Computed values

Calculations on MgAg3Ga7 (space group P3m1) with DFT-r2SCAN yield a volume of 18.1 Å³ per atom.

With DFT-r2SCAN, we obtain for MnNiRhZn (space group F-43m) a unscreened plasma energy of free electrons of 4.54 eV, a lowest plasmon of 14.41 eV, a plasmonic quality −ε1/ε2 at 633 nm of 0.22, a sunlight absorbed by an opaque piece of 42 %, a daylight through a 10 nm film of 27 % and a mean interband ε2 from 800 to 2500 nm of 32.

Calculations on C8H8CuN6O4 (space group P21/c) with r²SCAN+rVV10 yield a computed least direct gap of 1.08 eV.

Calculations on Zr3NiPt2ZnAl2 (space group Amm2) with DFT-r2SCAN yield an elastic constant (C44) of 71.4 GPa, an elastic constant (C55) of 93.0 GPa and an elastic constant (C66) of 94.0 GPa.

With DFT-r2SCAN, we obtain for WMo3N6 (space group Cm) a formation energy of -0.56 eV per atom.

With DFT (LDA), we obtain for TiMoSb (space group I4mm) a density of states within about 0.2 eV of the Fermi level of 0.963 states/eV per atom and a mean Fermi velocity of 3.451 10⁵ m/s.

Calculations on Ti2Pt2GeC (space group R3m) with DFT (LDA) yield a volume of 15.3 Å³ per atom.

Calculations on Y3ZnTe (space group C2/m) with r²SCAN+rVV10 yield a volume of 27.0 Å³ per atom.

With r²SCAN+D4, we obtain for RbAg3Te2 (space group P-3m1) a static dielectric constant of 7.0.

With r²SCAN+rVV10, we obtain for BaO2(001) (I4/mmm) on a GeSb2Te4(0001) (R-3m) substrate a work of separation of 0.348 J/m², a shortest distance across of 3.37 Å and an interface dipole of -0.220 eV.

With r²SCAN+U, we obtain for Ni3Fe4(PO4)6 (space group P-1) a hole mass (at 14° from a) of 9.8 m_e, a hole mass (at 12° from the normal to the ab plane) of 15 m_e and a hole mass (at 20° from b) of 18 m_e.

With DFT-PBEsol, we obtain for AgLiMnAsTe4 (space group I-4) a magnetic moment of 0.50 μB per atom.

With r²SCAN+rVV10, we obtain for C9H16N2O7S (space group P21) a volume of 9.4 Å³ per atom.

With r²SCAN+rVV10, we obtain for ZnSe(111)A (F-43m) on a Sr2NI(0001) (R-3m) substrate a work of separation of 0.796 J/m², a shortest distance across of 2.60 Å and an interface dipole of -1.07 eV.

With Meep, on r²SCAN+rVV10, we obtain for beta-ThNi2P2 a wire-grid extinction ratio at 365 nm of 31.2 dB and a wire-grid transmittance at 365 nm of 65 %.

With vdW-DF-cx, we obtain for InGaAlSb3 (space group Cm) (remark: doubtful: the gap is so narrow that the bands may be inverted) an electron effective mass of 0.02 electron masses.